Sr5Sb2O2 (Pbam) by r2SCAN+rVV10 → volume of the conventional unit cell (18 atoms) 496.8 Å³, volume per atom 27.60 Å³
LaTh31 (Pm-3m) by r2SCAN meta-GGA → unit cell volume 1032 Å³, number of atoms in the cell 32
DyRhIn (P-62m) by r2SCAN meta-GGA → cell volume 188.5 Å³, number of atoms in the cell 9
BaZnP2O7 (P-1) by RPBE → unit cell volume 333.7 Å³, number of atoms in the cell 22
D019 Ti3In (P63/mmc) by GGA-PBEsol → unit cell volume (8 atoms) 139.1 Å³
Li2PdIn (F-43m) by r2SCAN meta-GGA → unit cell volume 255.9 Å³, number of formula units Z 4
Pd2CoNiSb8 (P-1) by MACE-MPA-0 (machine-learned potential) → volume of the unit cell (12 atoms) 263.2 Å³
Li2CuTaTe2S2 (Cmm2) by HSE06 hybrid DFT → unit cell volume 464.0 Å³, number of atoms in the cell 16
Ca3Pd2Ga3Ge (P-62m) by r2SCAN meta-GGA → cell volume V 183.8 Å³, number of formula units Z 1
WSeTe (P63mc) by rVV10 → cell volume V (Z = 2) 143.0 Å³, volume per atom 23.83 Å³
NaAgO (R3m) by GGA-PBE → unit cell volume (hexagonal axes) 575.3 Å³, number of atoms in the cell 36
LaCeZn2As2O2 (P4mm) by r2SCAN meta-GGA → cell volume 149.8 Å³, number of formula units Z 1